Simulation summary

formula	space group	case	functional	remark	result
SrMg3Ag2	P6/mmm	-	r2SCAN meta-GGA	-	plasma frequency 4.91 eV; rms Fermi velocity 7.22 ×10⁵ m/s; resistivity times mean free path 15.8 ×10⁻¹⁶ Ω m²; lowest plasma frequency 4.12 eV; highest plasma frequency 6.21 eV; resistivity times mean free path along best axis 10.5 ×10⁻¹⁶ Ω m²
Zr6WPt	I4/mmm	at 3 GPa	r2SCAN+SOC	-	volume 20.2 Å³/atom
UPd5Al2 intermetallic	I4/mmm	-	GGA-PBEsol	-	electron phonon coupling lambda (carriers by spin, minority) 0.14; transport electron phonon coupling (carriers by spin, minority) 0.15
In4NP3	P3m1	-	r2SCAN meta-GGA	-	lowest optical phonon at the zone centre (negative if imaginary) 43.14 cm⁻¹
Sn(IO3)4	P-1	oxygen vacancy (VO), 2i, frac. coords. 0.27 0.14 0.55, atomic μ fixed by the host's decomposition phases	r2SCAN+rVV10 with HSE06 band edges	further charges may be stable	formation energy with Fermi level in mid gap 1.77 eV
FeInGaF6	C2	-	r2SCAN+U	-	distance to the next valence band of its spin 0.77 eV; distance to the valence top of the other spin 0.68 eV
BaAgP1−xSbx (x = 0.5)	P63/mmc	random mixed crystal	HSE06 hybrid DFT	-	theoretical band gap 0.66 eV
Pb6LaO7Cl	C2/m	-	r2SCAN+rVV10	-	mean Bader basin volume (Pb) 26.2 Å³; mean Bader basin volume (La) 18.2 Å³; mean Bader basin volume (O) 14.5 Å³; mean Bader basin volume (Cl) 30.2 Å³
cesium gallium aluminum telluride Cs3Ga2AlTe6	I4/mcm	-	HSE06 hybrid DFT	-	theoretical band gap 1.97 eV
ZrTi3Nb intermetallic	C2/m	-	r2SCAN meta-GGA	-	states at the Fermi level per eV per atom of its element (Zr 4d) 1.14; states at the Fermi level per eV per atom of its element (Ti 3d) 1.25; states at the Fermi level per eV per atom of its element (Nb 4d) 0.90
LaNiCu intermetallic	P-6m2	-	r2SCAN meta-GGA	-	mean Bader basin volume (La) 22.2 Å³; mean Bader basin volume (Ni) 19.0 Å³; mean Bader basin volume (Cu) 18.3 Å³
LiAg2PO4	I-4	-	r2SCAN meta-GGA	-	electrons per atom (filled shells, Ag 4d) 9.9; band centre from the valence band top (filled shells, Ag 4d) -1.71 eV; electrons per atom (filled shells, P 3p) 1.1; band centre from the valence band top (filled shells, P 3p) -5.90 eV; electrons per atom (filled shells, O 2p) 5.1; band centre from the valence band top (filled shells, O 2p) -3.65 eV
Cd5Cu	P4/mmm	-	PET-OMAD-S (machine-learned potential)	-	formation energy 0.02 eV/atom
hexagonal BN (0001)/CaCd2As2 (0001) heterojunction	-	-	r2SCAN+rVV10 with HSE06 band edges	-	valence offset (film less substrate) -3.40 eV; conduction offset (film less substrate) 1.21 eV
Ba2InSn2 intermetallic	C2/m	-	r2SCAN meta-GGA	-	interband ε2 (3 eV) 16; interband ε2 (5 eV) 4.9
KGe2VCl8	P-1	-	r2SCAN+U+rVV10	-	magnetic moment 0.17 μB/atom
In(SH)Se	Cmc21	-	r2SCAN+rVV10	-	mean Bader charge (In) 1.27 e; mean Bader charge (H) 0.08 e; mean Bader charge (Se) -0.82 e; mean Bader charge (S) -0.53 e
B6As	Cmcm	-	r2SCAN meta-GGA	-	formation energy -0.19 eV/atom
ZrN2I4	P-1	-	r2SCAN+rVV10 shifted to the HSE06 gap	-	refractive index at long wavelengths 2.30; electronic permittivity 5.30; refractive index at 589 nm 2.55; birefringence at long wavelengths 0.286; birefringence at 589 nm 0.601; onset of direct absorption at 1 per μm 1.15 eV
MgAg5Au6 intermetallic	Cmmm	-	r2SCAN meta-GGA	-	plasma frequency 7.74 eV; rms Fermi velocity 12.3 ×10⁵ m/s; resistivity times mean free path 10.5 ×10⁻¹⁶ Ω m²; lowest plasma frequency 7.44 eV; highest plasma frequency 7.93 eV; resistivity times mean free path along best axis 10.1 ×10⁻¹⁶ Ω m²
film of NiO (100) on Ba2MgWO6 (100)	-	-	r2SCAN+rVV10	-	work of separation 2.19 J/m²; shortest distance across 2.08 Å; interface dipole 0.12 eV
Y2Zn3Ga5 intermetallic	Ibam	-	r2SCAN meta-GGA	-	plasma frequency 4.30 eV; rms Fermi velocity 7.43 ×10⁵ m/s; resistivity times mean free path 21.3 ×10⁻¹⁶ Ω m²; lowest plasma frequency 3.51 eV; highest plasma frequency 4.73 eV; resistivity times mean free path along best axis 18.9 ×10⁻¹⁶ Ω m²
CsPb(BF4)3	Cm	-	r2SCAN meta-GGA	-	energy above hull 18 meV/atom; cohesive energy 4.99 eV/atom; density 3.61 g/cm³; formation energy with spin-orbit coupling -3.042 eV/atom
AlAs0.9375Sb0.0625/Al0.0625Ga0.9375As on Al0.0625Ga0.9375As(001)	-	-	HSE06 with spin–orbit coupling	-	electron barrier from the first layer into the second -0.021 eV; hole barrier from the first layer into the second -0.381 eV; theoretical first layer's gap 1.780 eV; theoretical second layer's gap 1.377 eV